Q: What does r²SCAN give for Sr3Sn4Bi (I4/mcm)?
A: The shear modulus μ is 12.7 GPa, the Young's modulus of elasticity is 33.8 GPa, the Poisson ratio is 0.33, the ρ_calc is 6.03 g/cm³, the bulk modulus (K) is 33.1 GPa and the universal anisotropy index A^U is 5.4.

Task: estimate the r²SCAN result for a neutral missing Sn atom (site 1 of 3) in Ca2RhPt3Sn4 (P-4m2) (supercell size: 30 atoms).
Answer: average outward displacement of the defect's nearest neighbors 0.070 Å and maximum host-atom displacement Δr_max 0.176 Å

Q: What does r²SCAN+U give for Ni(ClO4)Cl (C2/c)?
A: The magnetic moment is 0.00 μ_B/atom.

Task: estimate the DD-RSH-CAM result for PdO2F2 (P-1) (at 1 GPa).
Answer: calculated band gap 3.24 eV

Q: What does HSE06+SOC give for holes in KSb2 (C2/m)?
A: The Seebeck coefficient S at T = 600 K and doping concentration 1e+18 cm⁻³ is 598 uV/K, the Seebeck coefficient S at T = 600 K and doping concentration 1e+19 cm⁻³ is 465 uV/K, the Seebeck coefficient S at T = 600 K and doping concentration 1e+20 cm⁻³ is 268 uV/K and the Seebeck coefficient S at T = 600 K and doping concentration 1e+21 cm⁻³ is 77 uV/K.

Task: estimate the r²SCAN+SOC result for ZrTi2Fe9 (R-3m).
Answer: Ti orbital magnetic moment (spin quantization axis along a) -0.019 μ_B

Q: What does HSE06 give for BeTe (F-43m)?
A: The calculated band gap is 2.71 eV.
When BeTe (F-43m) is measured, the band gap is 2.8 eV (zinc blende, 300 K, indirect, optical reflection).

Q: What does r²SCAN+rVV10 give for C14H12CuN6NiO2 (C2/c)?
A: The B/G ratio is 2.42, the longitudinal sound velocity vL is 4.79 km s⁻¹, the shear wave velocity is 2.47 km s⁻¹, the average elastic wave velocity vm is 2.77 km s⁻¹, the T_Debye is 380 K and the κL,min is 1.2 W/m·K.